DFT results

With r2SCAN, we obtain for SrEuAl<sub>3</sub>O<sub>7</sub> [Cmm2] a Eu atomic magnetic moment μ(Eu) of 5.97 Bohr magnetons.
Calculations on LaInSn<sub>2</sub>Cl<sub>8</sub> [P-1] with r2SCAN+rVV10 yield a Sn 5s orbital occupancy per atom of 1.9, an occupied Sn 5s band centre relative to the VBM of -4.70 eV, a Sn 5p orbital occupancy per atom of 1.4, a Cl 3p orbital occupancy per atom of 5.4 and an occupied Cl 3p band centre relative to the VBM of -2.72 eV.
With r2SCAN, we obtain for Ti<sub>5</sub>Mo<sub>3</sub> [Pmm2] an a-axis length of 3.176 Å, a cell length b of 6.357 Å and a c lattice constant of 6.476 Å.
With HSE06, we obtain for AlVO<sub>4</sub> [F-43m] (-2% biaxial strain in the (001) plane) (remark: without LO-TO splitting) a highest Γ-point phonon frequency of 1093 1/cm.
Calculations on Ta2V [I4/mmm] with SevenNet-0 (machine-learned potential) yield a bulk modulus B<sub>0</sub> of 209 GPa.
Calculations on the CsPbCl<sub>3</sub>(110)/GeSe(001) interface with r2SCAN+rVV10 with HSE06 band edges yield a VBO (CsPbCl<sub>3</sub> − GeSe) of -0.74 eV.
Calculations on holes in SrAgScS3 [P21/m] with HSE06 + SOC yield a maximum power factor divided by relaxation time at 300 K of 6.6 ×10¹⁰ W/(m K² s), a maximum power factor divided by relaxation time at 600 K of 14 ×10¹⁰ W/(m K² s) and a maximum power factor divided by relaxation time at 900 K of 19 ×10¹⁰ W/(m K² s).
With r2SCAN+rVV10, we obtain for Ba<sub>2</sub>YAlS<sub>5</sub> [Cmc2<sub>1</sub>] (at 300 K) a lattice thermal conductivity along the a axis of 4.9 W/(m K), a κ<sub>lat</sub> (b axis) of 1.5 W/(m K) and a lattice thermal conductivity κ<sub>l</sub> in the c direction of 2.1 W/(m K).
Calculations on p-type conduction in Y<sub>3</sub>InO<sub>6</sub> [Cmc2<sub>1</sub>] with r2SCAN + SOC yield a thermoelectric power at 900 K and a carrier density of 1e+18 cm⁻³ of 830 μV K⁻¹, a thermoelectric power at 900 K and a carrier density of 1e+19 cm⁻³ of 631 μV K⁻¹, a thermoelectric power at 900 K and a carrier density of 1e+20 cm⁻³ of 433 μV K⁻¹ and a thermoelectric power at 900 K and a carrier density of 1e+21 cm⁻³ of 236 μV K⁻¹.
Calculations on BaCu [P6<sub>3</sub>/mmc] with r2SCAN+rVV10 yield an exfoliation energy normalised by in-plane area of 38.8 meV Å⁻² and an exfoliation energy excluding the vdW contribution of 31.1 meV Å⁻².
With PBEsol+DMFT, we obtain for Nb2Si2CGe3 [Cmm2] (on the lattice of Pb2Si2CGe3) a highest long-lived on-site d-electron moment in the paramagnetic (PM) phase of 0.443 Bohr magnetons, a max. instantaneous d moment of 1.843 Bohr magnetons and a quasiparticle mass enhancement of 1.248.
With rVV10, we obtain for ZrCl<sub>4</sub> [I-42m] (remark: without LO-TO splitting) a highest Γ-point phonon frequency of 391 1/cm.